Calculated properties

Ba2La2MgTi3O12 (space group R-3m, rhombohedral) by r²SCAN => unit-cell volume (hexagonal axes) 746.4 Å³, number of atoms in the cell 60, volume per atom 12.44 Å³
Ag2ZnSnS4 (space group I-42m) by GGA-PBEsol => unit-cell volume 355.9 Å³, number of formula units Z 2, volume per atom 22.25 Å³